Computed values

Zr2VCN2 (space group P3m1), on the lattice of Ti2VCN2; DFT (PBEsol); phonon resistivity ρph perpendicular to c at room temperature: 28.37 micro-ohm cm; phonon-induced electrical resistivity in the c direction at room temperature: 19.13 micro-ohm cm; electron-phonon mass enhancement parameter λ: 0.714; electron MFP at room temperature: 4.855 nm